MnLa₆Ge₂S₁₄ (P3, #143)
functional: DFT-r2SCAN
rms atomic displacement of lanthanum per Cartesian direction at 298 K: 0.088 Å
rms atomic displacement of manganese per Cartesian direction at 298 K: 0.109 Å
rms atomic displacement of germanium per Cartesian direction at 298 K: 0.086 Å
rms atomic displacement of sulfur per Cartesian direction at 298 K: 0.095 Å

WNb (Cmme, #67)
functional: OFR2
density of states N(E) averaged over approximately E_F ± 0.2 eV: 0.655 states/eV per atom
mean carrier speed at the Fermi energy: 5.957 10⁵ m/s

AlGa₂N₃ (Imm2, #44)
functional: DFT-r2SCAN
minimum aluminum–nitrogen bond distance d_min: 1.88 Å
minimum gallium–nitrogen bond distance d_min: 1.95 Å

K₈OBr₃Cl₃ (R-3m, #166)
functional: r²SCAN+rVV10
electron effective mass for density of states calculations: 0.55 m_e
effective density of states in the conduction band at 300 K: 1e+19 cm⁻³
energy separation to the next conduction band: 1.56 eV
hole density-of-states effective mass: 31 m_e
hole effective density of states (Nv) at 300 K: 4.2e+21 cm⁻³
energy separation between the two highest valence bands: 0.00 eV

GeS2 (I-42d), interstitial Ge
functional: r²SCAN with HSE06 band edges
emission FWHM at 300 K for hole capture in charge state -2: 0.41 eV

ScLaSb (P4/nmm, #129)
functional: r²SCAN+rVV10
volume per atom: 28.4 Å³/atom

MoNaKS₄ (P2₁/m, #11)
functional: r²SCAN+rVV10 shifted to the HSE06 gap
long-wavelength refractive index: 2.40
ε_inf: 5.75
refractive index n (λ = 589 nm): 2.77
long-wavelength birefringence: 0.052
refractive-index anisotropy at 589 nm: 0.156
photon energy at which the direct absorption coefficient reaches 1 μm⁻¹: 2.39 eV

MgSr₂H₆ (P-3m1, #164), La-for-Sr substitution, chemical potential limit: equilibrium with host decomposition phases
functional: r²SCAN with HSE06 band edges
remark: further charges may be stable
formation energy (charge +1, Fermi level at VBM): -2.28 eV
formation energy (charge -1, Fermi level at VBM): 5.07 eV

Ag₃NSeO₃ (R3c, #161), neutral Ag-site vacancy, Ag-rich conditions
functional: DFT-r2SCAN
remark: ends as O on Ag's site beside a vacancy of O
defect formation energy without geometry optimisation: 1.20 eV
change in net magnetisation: 1 μ_B

ZnRhHf₂ (P4/mmm, #123)
functional: DFT-r2SCAN
electric field gradient V_zz at Hf: -16.7 ×10²¹ V/m²
Hf quadrupolar asymmetry parameter η_Q: 0.63
modulus of the hafnium nuclear quadrupole coupling e²Qq/h: 1360 MHz
maximum hafnium nuclear quadrupole resonance (NQR) frequency: 279 MHz
electric field gradient V_zz at Rh: 4.60 ×10²¹ V/m²
Rh quadrupolar asymmetry parameter η_Q: 0.00

AlGaSrS₄ (P4/nbm, #125), Si-for-Al substitution, in the growth regime where the defect forms most readily
functional: r²SCAN with HSE06 band edges
remark: further charges may be stable
defect formation energy E^f for a mid-gap Fermi level: -0.32 eV

YKSTe (R3m, #160)
functional: DFT-r2SCAN
volume per atom: 30.4 Å³/atom

SnSrF₄ (P4/nmm, #129)
functional: r²SCAN+rVV10
Sn 5s electron count per atom (filled states): 1.6
occupied Sn 5s band centre relative to the VBM: -3.23 eV
Sn 5p electron count per atom (filled states): 1.0
occupied Sn 5p band centre relative to the VBM: -3.28 eV
F 2p electron count per atom (filled states): 5.7
occupied F 2p band centre relative to the VBM: -3.74 eV

zinc(II) bromide (I4₁/acd, #142), Mn-for-Zn substitution
functional: r²SCAN+rVV10 with HSE06 band edges
remark: further charges may be stable
ZPL position for electron capture by a center of charge +1: 4.20 eV
lattice reorganization energy λ (e⁻ capture, initial q = +1): 0.42 eV
mean phonon energy ħω for electron capture at q = +1: 20 meV
PL peak position for radiative electron capture by the +1 charge state: 3.78 eV

Ir(001)/HfO₂(110) (polar orthorhombic hafnia structure) interface
functional: r²SCAN+rVV10
remark: this method failed a lab check: a work of adhesion's change between two substrates
separation work: 2.20 J/m^2
work of adhesion (lesser of the work of separation and twice the metal surface energy): 2.20 J/m^2
Young contact angle θ_Y: 112 degrees

Bi3SbSe3 (P21/m)
functional: r²SCAN+rVV10
hole effective mass along b: 0.14 m_e
hole effective mass along the c axis: 0.24 m_e
m_h* normal to the bc plane: 0.31 m_e

CuKS (Pnma, #62), H in an interstitial position
functional: DD-RSH-CAM
charge-state transition level (+/0) referenced to the VBM: 2.58 eV
charge-state transition level (+/0) under the CBM: 2.08 eV
charge-state transition level (0/−) referenced to the VBM: 2.86 eV
charge-state transition level (0/−) under the CBM: 1.80 eV

Zn₃Rh₂La₂ (C2/m, #12)
functional: DFT-r2SCAN
Zn 3d electron count per atom (filled states): 9.9
barycentre of the filled part of the Zn 3d band referenced to the Fermi energy: -7.25 eV

norsethite barium magnesium carbonate (R-3m, #166)
functional: GW (G₀W₀@r²SCAN)
computed E_g (direct): 7.75 eV
quasiparticle residue at the top of the valence band: 0.80
Z_CBM: 0.86
bandgap calculated with spin–orbit coupling (SOC): 7.65 eV
computed minimum vertical band gap in the presence of SOC: 7.76 eV

Pmn21 Cu2ZnSiS4(010) on Fm-3m HfO2(111)
functional: r²SCAN+rVV10
ideal work of separation (W_sep): 0.704 J/m^2
shortest interatomic distance across the interface: 2.08 Å
dipole-induced potential shift at the interface: 0.213 eV

Ru₂SrO₈ (R-3, #148)
functional: DFT-r2SCAN
shear modulus G: 14 GPa
Young's modulus of elasticity: 34 GPa

monoclinic gallia, F-for-O substitution adjacent to a Si-for-Ga substitution
functional: DFT-r2SCAN
E_b for (F(O)–Si(Ga))²⁺ formed from F(O)⁺ + Si(Ga)⁺ (energy released on pairing): -0.75 eV

L12 Cu₃Pt, biaxially strained by -1% in the (110) plane
functional: DFT (LDA)
remark: doubtful
mean carrier speed at the Fermi energy: 5.203 10⁵ m/s

1T-NiTe2 (P-3m1)
functional: r²SCAN+rVV10
real part of the dielectric constant at a wavelength of 633 nm: -14
imaginary part of the dielectric function at 633 nm: 24

Zr₄C₃N (Pm-3m, #221)
functional: DFT-r2SCAN
rms electron speed at E_F: 0.77 ×10⁶ m/s
logarithmic average phonon frequency ω_log: 41 meV
α²F(ω)/ω-weighted RMS phonon energy: 50 meV
EPC constant λ × second moment of the phonon energy ⟨ω²⟩: 940 meV²
phonon energy ħω where cumulative λ(ω) reaches λ/2: 56 meV
ħω_max: 86 meV

MoTe2 (Pmn21)
functional: r²SCAN+rVV10
Mo 4d electron count per atom (filled states): 5.4
barycentre of the filled part of the Mo 4d band referenced to the Fermi energy: -2.66 eV
Te 5s electron count per atom (filled states): 1.8
barycentre of the filled part of the Te 5s band referenced to the Fermi energy: -11.51 eV
Te 5p electron count per atom (filled states): 4.1
barycentre of the filled part of the Te 5p band referenced to the Fermi energy: -3.23 eV

CuFeSc₂ (P4/mmm, #123)
functional: DFT-r2SCAN
Sc 3d electron count per atom (filled states): 2.0
barycentre of the filled part of the Sc 3d band referenced to the Fermi energy: -1.68 eV
Fe 3d electron count per atom (filled states): 6.8
barycentre of the filled part of the Fe 3d band referenced to the Fermi energy: -2.01 eV
Cu 3d electron count per atom (filled states): 9.7
barycentre of the filled part of the Cu 3d band referenced to the Fermi energy: -3.34 eV

yttrium oxide fluoride (P2₁/c, #14), F-site vacancy
functional: r²SCAN with HSE06 band edges
remark: further charges may be stable
unpaired electron number in the q = +1 state: 0.00
unpaired electron number in the q = 0 state: 1
unpaired electron number in the q = -1 state: 0.00

AuYSi₂ (Cmcm, #63)
functional: DFT-r2SCAN
electric field gradient V_zz at Y: -1.34 ×10²¹ V/m²
Y quadrupolar asymmetry parameter η_Q: 0.98

cubic VN(100) on pyrite-type PdAs₂(100)
functional: r²SCAN+rVV10
ideal work of separation (W_sep): 1.42 J/m^2
shortest interatomic distance across the interface: 2.53 Å
contact potential across the interface: -1.61 eV

GaHg₂AgS₂Se₂ (Cm, #8), same cell size and shape as AgCd₂GaS₂Se₂
functional: DFT-HSE06
computed direct gap E_g,dir: 0.661 eV

Ga₃AgAs₂Se₂ (P-4m2, #115), temp. 300 K
functional: DFT-r2SCAN
median group speed of heat-carrying modes in the direction of best heat conduction: 1.4 km s⁻¹
median heat-carrier lifetime in the most thermally conductive direction: 7.2 ps